First-principles data

According to r2SCAN+rVV10, the Si (111)/trigonal Pr2O3 (0001) interface has a shortest distance across of 1.70 Å.

At the r2SCAN+rVV10 level, the FeCo (110)/Li2Te (111) interface shows a shortest distance across of 2.38 Å and an interface dipole of 2.37 eV.

At the r2SCAN+rVV10 level, the TaN (10-11) (P-6m2)/SnSb2Te4 (0001) interface shows a shortest distance across of 2.73 Å and an interface dipole of 0.22 eV.

According to r2SCAN+rVV10, the TaN (10-10) (P-6m2)/ZnGeAs2 (100) interface has a shortest distance across of 1.94 Å and an interface dipole of 0.91 eV.

According to r2SCAN+rVV10, R-3m Sb(01-15) on Pnma CaSnO3(010) has a shortest distance across of 2.10 Å and an interface dipole of -0.373 eV.

According to r2SCAN+rVV10, the ZrW2 (110)/cubic CdSe (110) interface has a shortest distance across of 2.60 Å and an interface dipole of -0.26 eV.

According to r2SCAN+rVV10, the Tm (10-11)/CaF2 (111) interface has a shortest distance across of 2.23 Å and an interface dipole of 1.44 eV.

At the r2SCAN+rVV10 level, the Ta5Si3 (101)/ZnGeN2 (010) interface shows a shortest distance across of 2.04 Å and an interface dipole of -0.38 eV.

According to r2SCAN+rVV10, Pbam PbZrO3(001) on Fd-3m MgAl2O4(100) has a shortest distance across of 1.89 Å.

According to r2SCAN+rVV10, the Cr3Si (100)/BiOI (001) interface has a shortest distance across of 2.76 Å.

According to r2SCAN+rVV10, the LuMg (110)/Li3P (0001) interface has a shortest distance across of 2.75 Å and an interface dipole of 2.07 eV.

According to r2SCAN+rVV10, C2/m CuAl(10-1) on P-1 In4Sn3O12(001) has a shortest distance across of 1.77 Å and an interface dipole of -0.08 eV.

At the r2SCAN+rVV10 level, the RuAl (110)/KNdTe2 (10-14) interface, coincidence cell 2 shows a shortest distance across of 2.65 Å and an interface dipole of 1.13 eV.

At the r2SCAN+rVV10 level, the TaAs2 (100)/CaZn2P2 (0001) interface shows a shortest distance across of 2.44 Å and an interface dipole of 0.748 eV.

At the r2SCAN+rVV10 level, the Ta (110)/InAs (110) interface shows a shortest distance across of 2.54 Å and an interface dipole of 0.410 eV.

According to r2SCAN+rVV10, the MgAl2O4 (100)/MgO (100) interface has a shortest distance across of 1.87 Å.